Simulation summary

| compound | symmetry | case | theory | remark | result |
|---|---|---|---|---|---|
| galena (PbS) | Fm-3m | chromium interstitial (Cr_i) | r2SCAN+rVV10 with HSE06 band edges | further charges may be stable | zero phonon line (electron capture at charge +2) 0.48 eV; relaxation energy (electron capture at charge +2) 0.34 eV; mean phonon energy (electron capture at charge +2) 22 meV; lower bound on the Huang Rhys factor (electron capture at charge +2) 15.6; classical barrier to nonradiative capture (electron capture at charge +2) 0.02 eV |
| Zn2TeSe | P3m1 | V on Zn's site, site 1b at 1/3 2/3 0.47 | r2SCAN+rVV10 with HSE06 band edges | - | zero phonon line (electron capture at charge +1) 0.82 eV; relaxation energy (electron capture at charge +1) 0.27 eV; mean phonon energy (electron capture at charge +1) 17 meV; lower bound on the Huang Rhys factor (electron capture at charge +1) 15.8; classical barrier to nonradiative capture (electron capture at charge +1) 0.28 eV; emission peak if radiative (electron capture at charge +1) 0.55 eV |
| cubic Sc2O3 | - | iron interstitial (Fe_i) | DD-RSH-CAM | further charges may be stable | zero phonon line (electron capture at charge +3) 4.70 eV; mean phonon energy (electron capture at charge +3) 76 meV |
| Mg6GeO8 | Fm-3m | magnesium-site lithium (LiMg) | r2SCAN with HSE06 band edges | further charges may be stable | zero phonon line (electron capture at charge 0) 4.51 eV; relaxation energy (electron capture at charge 0) 1.39 eV; mean phonon energy (electron capture at charge 0) 66 meV; lower bound on the Huang Rhys factor (electron capture at charge 0) 21.0; classical barrier to nonradiative capture (electron capture at charge 0) 1.75 eV; emission peak if radiative (electron capture at charge 0) 3.12 eV |
| BeSiAsP | Cc | silicon vacancy (VSi) | r2SCAN with HSE06 band edges | further charges may be stable | zero phonon line (electron capture at charge +1) 1.04 eV; relaxation energy (electron capture at charge +1) 0.35 eV; mean phonon energy (electron capture at charge +1) 32 meV; lower bound on the Huang Rhys factor (electron capture at charge +1) 11.2; classical barrier to nonradiative capture (electron capture at charge +1) 0.34 eV; emission peak if radiative (electron capture at charge +1) 0.69 eV |
| BiB2O4F | P32 | boron vacancy (VB), site 3a at 0.02 0.4 0.45 | r2SCAN with HSE06 band edges | further charges may be stable | zero phonon line (electron capture at charge -2) 3.80 eV; relaxation energy (electron capture at charge -2) 1.41 eV; mean phonon energy (electron capture at charge -2) 53 meV; lower bound on the Huang Rhys factor (electron capture at charge -2) 26.6; classical barrier to nonradiative capture (electron capture at charge -2) 1.01 eV; emission peak if radiative (electron capture at charge -2) 2.39 eV |
| Li4TaNb3O12 | R3 | lithium-site thulium (TmLi), site 3a at 0 0 0.5 | DFT-HSE06 | further charges may be stable | zero phonon line (hole capture at charge +1) 4.16 eV; relaxation energy (hole capture at charge +1) 0.63 eV; mean phonon energy (hole capture at charge +1) 78 meV; lower bound on the Huang Rhys factor (hole capture at charge +1) 8.0; classical barrier to nonradiative capture (hole capture at charge +1) 4.93 eV; emission peak if radiative (hole capture at charge +1) 3.53 eV |
| HP2-SiS2 | P21/c | Mn on Si's site, site 4e at 0.2 0.13 0.66 | r2SCAN with HSE06 band edges | further charges may be stable | zero phonon line (electron capture at charge 0) 2.12 eV; relaxation energy (electron capture at charge 0) 0.53 eV; mean phonon energy (electron capture at charge 0) 42 meV; emission peak if radiative (electron capture at charge 0) 1.58 eV |
| SrLaGaO4 | I4mm | N on O's site, site 4b at 0 0.5 0.15 | r2SCAN with HSE06 band edges | further charges may be stable | zero phonon line (electron capture at charge 0) 2.74 eV; relaxation energy (electron capture at charge 0) 0.96 eV; mean phonon energy (electron capture at charge 0) 53 meV; lower bound on the Huang Rhys factor (electron capture at charge 0) 18.1; emission peak if radiative (electron capture at charge 0) 1.79 eV |
| 4H-SiC | P63mc | carbon-site vanadium, site 2a at 0 0 0.19 | r2SCAN with HSE06 band edges | - | zero phonon line (electron capture at charge +2) 1.81 eV; relaxation energy (electron capture at charge +2) 0.43 eV; mean phonon energy (electron capture at charge +2) 64 meV; lower bound on the Huang Rhys factor (electron capture at charge +2) 6.7; classical barrier to nonradiative capture (electron capture at charge +2) 1.12 eV; emission peak if radiative (electron capture at charge +2) 1.38 eV |
| ordered Mg0.75Zn0.25Te | P-43m | tellurium-site fluorine (FTe) | r2SCAN+rVV10 with HSE06 band edges | - | zero phonon line (hole capture at charge -1) 1.65 eV; relaxation energy (hole capture at charge -1) 0.76 eV; mean phonon energy (hole capture at charge -1) 19 meV; lower bound on the Huang Rhys factor (hole capture at charge -1) 39.3; classical barrier to nonradiative capture (hole capture at charge -1) 0.26 eV; emission peak if radiative (hole capture at charge -1) 0.89 eV |
| alpha-Si3N4 | P31c | silicon-site potassium (KSi), site 6c at 0.08 0.51 0 | r2SCAN with HSE06 band edges | further charges may be stable | zero phonon line (hole capture at charge -2) 3.13 eV; relaxation energy (hole capture at charge -2) 1.97 eV; mean phonon energy (hole capture at charge -2) 25 meV; lower bound on the Huang Rhys factor (hole capture at charge -2) 77.6; classical barrier to nonradiative capture (hole capture at charge -2) 0.17 eV; emission peak if radiative (hole capture at charge -2) 1.16 eV |
| Ag2ScInO4 | P-3m1 | In on Ag's site | r2SCAN with HSE06 band edges | further charges may be stable | zero phonon line (electron capture at charge +2) 1.11 eV; relaxation energy (electron capture at charge +2) 0.38 eV; mean phonon energy (electron capture at charge +2) 64 meV; classical barrier to nonradiative capture (electron capture at charge +2) 0.36 eV; emission peak if radiative (electron capture at charge +2) 0.73 eV; emission width at 300 K (electron capture at charge +2) 0.40 eV |
| Sr3Si2As4 | C2/c | strontium vacancy (VSr), site 4e at 0 0.06 0.25 | r2SCAN+rVV10 with HSE06 band edges | further charges may be stable | zero phonon line (electron capture at charge +1) 1.33 eV; relaxation energy (electron capture at charge +1) 0.14 eV; emission peak if radiative (electron capture at charge +1) 1.19 eV; emission width at 300 K (electron capture at charge +1) 0.20 eV |
| NaPr(SeO4)2 | P-1 | sodium vacancy (VNa) | r2SCAN with HSE06 band edges | further charges may be stable | zero phonon line (electron capture at charge 0) 4.30 eV; relaxation energy (electron capture at charge 0) 1.38 eV; mean phonon energy (electron capture at charge 0) 59 meV; lower bound on the Huang Rhys factor (electron capture at charge 0) 23.3; classical barrier to nonradiative capture (electron capture at charge 0) 1.55 eV; emission peak if radiative (electron capture at charge 0) 2.92 eV |
| SrGaTaO5 | C2/c | gallium-on-strontium antisite defect (GaSr) | r2SCAN with HSE06 band edges | - | zero phonon line (hole capture at charge -1) 3.24 eV; relaxation energy (hole capture at charge -1) 1.74 eV; mean phonon energy (hole capture at charge -1) 34 meV; lower bound on the Huang Rhys factor (hole capture at charge -1) 50.6; classical barrier to nonradiative capture (hole capture at charge -1) 0.32 eV; emission peak if radiative (hole capture at charge -1) 1.50 eV |